DFT results

vdW-DF-cx run on NbTl2S2 (space group P63/mmc) finished: total spin moment per formula unit = 0.00 μB
DFT-r2SCAN run on BaHfB2O6 (space group R-3c) finished: total spin moment per formula unit = 0.00 μB